DFT-PBEsol gives Pd2B (Pnnm, #58) a unit cell volume (Z = 2) of 74.60 Å³.
DFT-r2SCAN gives PbSrNb2O6 (P4/mmm, #123) a unit cell volume (10 atoms) of 132.7 Å³ and a volume per atom of 13.27 Å³.
DFT-r2SCAN gives RhCo3N (Pm-3m, #221) a volume of the unit cell of 53.42 Å³ and a number of atoms in the cell of 5.
DFT-r2SCAN gives TmP5O14 (C2/c) a unit cell volume (Z = 8) of 2019 Å³.
MACE-MPA-0 (machine-learned potential) predicts that Ca2CuBiO4 (P4/mmm, #123) has a unit cell volume (Z = 1) of 117.7 Å³ and a volume per atom of 14.71 Å³.
MACE-MPA-0 (machine-learned potential) predicts that MgAu4Sb2 (P42/mnm, #136) has a unit-cell volume (14 atoms) of 315.6 Å³ and a volume per atom of 22.55 Å³.
DFT-PBE predicts that tetragonal tungsten(VI) oxide (P4/ncc, #130) has a unit cell volume of 227.3 Å³ and a number of atoms in the cell of 16.
DFT-r2SCAN predicts that InBr (Fm-3m) has a unit cell volume (8 atoms) of 291.0 Å³.
GAM predicts that In6PSb5 (C222, #21) has a cell volume V (24 atoms) of 869.3 Å³.
PET-OMat-S (machine-learned potential) predicts that CuPb2 (Fm-3m, #225) has a cell volume (12 atoms) of 312.0 Å³ and a volume per atom of 26.00 Å³.
DFT-PBEsol gives BaCuTiO4 (I4mm, #107) a volume of the conventional unit cell of 174.8 Å³ and a number of formula units Z of 2.
vdW-DF2 gives fluorite-type lutetium dihydride a unit-cell volume of 133.4 Å³, a number of atoms in the cell of 12 and a volume per atom of 11.12 Å³.